Within r2SCAN+rVV10, SrAl<sub>2</sub>Se<sub>4</sub> in Cccm is found to have a magnetic moment per formula unit of 0.00 μB.
Cs2CuCl4 in Pnma was studied in HSE06, where its magnetic moment per formula unit equals 1.00 μB.
Within HSE06, BaFeAsO<sub>6</sub> in P312 (remark: not the ground state) is found to have a net magnetic moment of 3.00 μB per formula unit.
ScCuMn<sub>2</sub>S<sub>4</sub> in P4/mmm was studied in SCAN (remark: another spin order may be lower), where its total magnetic moment equals 8.31 μB per formula unit.
Within r2SCAN, YFeScCrN<sub>4</sub> in Cm is found to have a total magnetic moment of 0.00 μB per formula unit.
Within r2SCAN+rVV10, NdFeTe3 in P4/nmm (remark: 4f moments left out) is found to have a total spin moment of 0.00 μB per formula unit.
Within r2SCAN, Ba7MgTa32O88 in P312 is found to have a magnetic moment of 0.00 μB/formula unit.
Ge<sub>2</sub>SbTe<sub>2</sub> in R-3m was studied in vdW-DF3-opt2, where its net moment equals 0.00 μB/formula unit.